Compound, Space group, Functional, Result
PrCdSbO, P4/nmm, r2SCAN, electron mass (in the ab plane) 1.1 m_e; electron mass (along c) 1.4 m_e
SrSc4Si5O17, P21/m, r2SCAN, electron mass (at 4° from a) 2.6 m_e; electron mass (at 4° from the normal to the ab plane) 4.8 m_e
PrAsO4, I41/a, r2SCAN, electron mass (in the ab plane) 0.75 m_e; electron mass (along c) 1.6 m_e
KTlPbSe2, C2/m, r2SCAN+rVV10, electron mass (at 7° from [10−1]) 0.22 m_e; electron mass (at 28° from the normal to the ab plane) 0.73 m_e; electron mass (along b) 1.1 m_e